Simulation summary

At the DFT-r2SCAN level, V2W2Mo5 in P-1 shows a volume of the unit cell (Z = 1) of 136.5 Å³ and a volume per atom of 15.17 Å³.
At the DFT-r2SCAN level, CsRuPt3P2 in Amm2, No. 38 shows a unit cell volume (Z = 2) of 288.4 Å³.
At the DFT-HSE06 level, Co4CuAgAl4 in Pm, No. 6 (remark: doubtful: the cell isn't fully relaxed) shows a conventional cell volume (Z = 1) of 136.0 Å³ and a volume per atom of 13.60 Å³.
At the r2SCAN+U level, Li3Co5O8 in C2/m, No. 12 shows a cell volume (32 atoms) of 267.5 Å³.
At the DFT-PBEsol level, Cu2NiAg in R3m, No. 160 shows a cell volume (hexagonal axes) of 150.4 Å³ and a number of atoms in the cell of 12.
According to SevenNet-l3i5 (machine-learned potential), ZrTiGeSi3 in C2 has a unit cell volume of 189.4 Å³ and a number of formula units Z of 2.
At the MACE-MPA-0 (machine-learned potential) level, Mg2Zr2Cd in I4/mmm, No. 139 shows a unit cell volume (10 atoms) of 218.8 Å³ and a volume per atom of 21.88 Å³.
At the SevenNet-l3i5 (machine-learned potential) level, Mg2Zn2S3Se in P3m1 shows a unit cell volume of 180.7 Å³ and a number of formula units Z of 1.
At the DFT-PBEsol level, Pb2SiC3 in P3m1, No. 156 shows a volume of the unit cell of 95.15 Å³, a number of formula units Z of 1 and a volume per atom of 15.86 Å³.
At the r2SCAN+U level, Co2As2O7 in C2/m, No. 12 shows a unit cell volume (Z = 2) of 227.3 Å³ and a volume per atom of 10.33 Å³.
According to DFT-r2SCAN, HoRhIn in P-62m has a unit cell volume (9 atoms) of 186.8 Å³.
According to DFT (LDA), anatase-type SnO2 in I4_1/amd, No. 141 has a volume of the conventional unit cell (12 atoms) of 159.5 Å³ and a volume per atom of 13.29 Å³.
According to DFT-PBEsol, PbSiGe2 in R3m has a volume of the unit cell (hexagonal axes) of 312.5 Å³ and a number of atoms in the cell of 12.
According to DFT-r2SCAN, Ce(CN2)F in Cmcm has a unit cell volume (20 atoms) of 258.8 Å³.
At the rev-vdW-DF2 level, fluorite-type SrCl2 in Fm-3m shows a unit cell volume of 337.0 Å³ and a number of atoms in the cell of 12.
At the r2SCAN+rVV10 level, TaNi2Se2S in P2_1/m, No. 11 shows a unit-cell volume (Z = 2) of 222.7 Å³.